DFT results

crystal  space group  functional  remark  result
Fe3Ir4Cu  P4/mmm, no. 123  GGA-PBEsol  not the ground state  volume of the conventional unit cell (8 atoms) 100.4 Å³; volume per atom 12.55 Å³
Li3FeCuH6  R-3m, no. 166  r²SCAN  -  unit-cell volume (hexagonal axes, 33 atoms) 278.8 Å³
In3AlP2Sb2  Amm2  PET-OMAD-S (machine-learned potential)  -  unit cell volume 452.8 Å³; number of formula units Z 2
ScAg3C  Pm-3m, no. 221  MACE-MPA-0 (machine-learned potential)  -  volume of the unit cell 85.02 Å³; number of atoms in the cell 5; volume per atom 17.00 Å³
Mn4Ni4BiSb3  P-43m, no. 215  PET-OMat-S (machine-learned potential)  -  conventional cell volume (12 atoms) 211.3 Å³
OsTe2  Pnnm  r²SCAN  -  volume of the conventional unit cell 139.4 Å³; number of formula units Z 2; volume per atom 23.24 Å³
anatase-type ZrO2  I41/amd  GGA-PBE  -  unit cell volume 176.0 Å³; number of formula units Z 4
SnGe7Si4  P1  DFT-LDA  -  unit-cell volume (12 atoms) 265.9 Å³